Calculated properties

ScNiBi(110) covered by ZnSnSb₂(110)
functional: r2SCAN+rVV10
work of separation: 1.90 J/m^2
shortest interfacial contact distance: 2.52 Å
interface dipole: 0.29 eV

P213 CoSi(110) on F-43m TiPtSn(110)
functional: r2SCAN+rVV10
remark: this method failed a lab check: work of separation
work of separation: 3.54 J/m^2

K(110) covered by Nb₃Ge(110)
functional: r2SCAN+rVV10
work of separation: 1.07 J/m^2
shortest interfacial contact distance: 3.32 Å
CPD: 2.43 eV

AgScSe₂(101̄4) covered by BiCuS₂(100), coincidence cell 2
functional: r2SCAN+rVV10
work of separation: 0.802 J/m^2
shortest interfacial contact distance: 2.46 Å
interface dipole: -0.661 eV

HfSe₂(0001) covered by CuAl(001)
functional: r2SCAN+rVV10
remark: this method failed a lab check: work of separation
work of separation: 0.81 J/m^2

Fm-3m Au(111) on Fm-3m Li3Sb(100), fit 4
functional: r2SCAN+rVV10
remark: this method failed a lab check: work of separation
work of separation: 1.50 J/m^2

CsBr(110) covered by W₂C(101)
functional: r2SCAN+rVV10
remark: this method failed a lab check: work of separation
work of separation: 0.78 J/m^2

I4/mmm In(101) on Pm-3m ScAl3(100), fit 3
functional: r2SCAN+rVV10
work of separation: 1.60 J/m^2
shortest interfacial contact distance: 2.90 Å
CPD: 0.151 eV